First-principles data

Pd8ZnSi2 in C2/m
functional: DFT (r2SCAN)
energy above hull: 46 meV/atom
cohesive energy: 4.49 eV/atom
states at Fermi level: 0.37 per eV per atom
unenhanced Sommerfeld coefficient: 9.7 mJ/(mol K²)
density: 10.07 g/cm³

WCrPt14 in P4/mmm
functional: DFT (r2SCAN)
energy above hull: 18 meV/atom
cohesive energy: 5.88 eV/atom
states at Fermi level: 0.95 per eV per atom
unenhanced Sommerfeld coefficient: 35.7 mJ/(mol K²)
density: 20.31 g/cm³
formation energy with spin-orbit coupling: -0.175 eV/atom

Sc2SbSe in P4/mmm
functional: DFT (r2SCAN)
energy above hull: 51 meV/atom
cohesive energy: 4.72 eV/atom
states at Fermi level: 0.45 per eV per atom
unenhanced Sommerfeld coefficient: 4.24 mJ/(mol K²)
density: 5.23 g/cm³
formation energy with spin-orbit coupling: -1.442 eV/atom

PdAu3In2 in C2/m
functional: DFT (r2SCAN)
energy above hull: 76 meV/atom
cohesive energy: 3.42 eV/atom
states at Fermi level: 0.28 per eV per atom
unenhanced Sommerfeld coefficient: 3.96 mJ/(mol K²)
density: 13.61 g/cm³
formation energy with spin-orbit coupling: -0.221 eV/atom

Ni4PdPt3 in P4mm
functional: DFT (r2SCAN)
energy above hull: 24 meV/atom
cohesive energy: 5.05 eV/atom
states at Fermi level: 0.92 per eV per atom
unenhanced Sommerfeld coefficient: 17.36 mJ/(mol K²)
density: 14.75 g/cm³
formation energy with spin-orbit coupling: -0.076 eV/atom

Na2CrHf2Te6 in C2/m
functional: r2SCAN+rVV10
energy above hull: 38 meV/atom
cohesive energy: 4.03 eV/atom
states at Fermi level: 0.13 per eV per atom
unenhanced Sommerfeld coefficient: 3.3 mJ/(mol K²)
density: 6.25 g/cm³
formation energy with spin-orbit coupling: -0.891 eV/atom

W2GaSi3 in P4mm
functional: DFT (r2SCAN)
energy above hull: 64 meV/atom
cohesive energy: 5.65 eV/atom
states at Fermi level: 0.30 per eV per atom
unenhanced Sommerfeld coefficient: 4.26 mJ/(mol K²)
density: 10.42 g/cm³
formation energy with spin-orbit coupling: -0.171 eV/atom

Sc3Ag4Al4 in Immm
functional: DFT (r2SCAN)
energy above hull: 36 meV/atom
cohesive energy: 3.79 eV/atom
states at Fermi level: 0.51 per eV per atom
unenhanced Sommerfeld coefficient: 13.3 mJ/(mol K²)
density: 5.54 g/cm³

PdAgZnGa in F-43m
functional: DFT (r2SCAN)
energy above hull: 77 meV/atom
cohesive energy: 3.10 eV/atom
states at Fermi level: 0.28 per eV per atom
unenhanced Sommerfeld coefficient: 2.60 mJ/(mol K²)
density: 9.68 g/cm³

Sr2CaLaTe4 in P2/m
functional: r2SCAN+rVV10
energy above hull: 36 meV/atom
cohesive energy: 4.47 eV/atom
states at Fermi level: 0.30 per eV per atom
unenhanced Sommerfeld coefficient: 5.68 mJ/(mol K²)
density: 5.17 g/cm³
formation energy with spin-orbit coupling: -1.919 eV/atom

CrFe3Ni12 in P4/mmm
functional: DFT (r2SCAN)
energy above hull: 7 meV/atom
cohesive energy: 4.67 eV/atom
states at Fermi level: 0.70 per eV per atom
unenhanced Sommerfeld coefficient: 26.2 mJ/(mol K²)
density: 8.78 g/cm³

pyrochlore PbSnO3
functional: DFT (r2SCAN)
energy above hull: 179 meV/atom
cohesive energy: 4.38 eV/atom
states at Fermi level: 0.34 per eV per atom
unenhanced Sommerfeld coefficient: 4.05 mJ/(mol K²)
density: 8.29 g/cm³
formation energy with spin-orbit coupling: -1.394 eV/atom
expt.: PbSnO3 (phase not stated): density = 8.1 g/cm³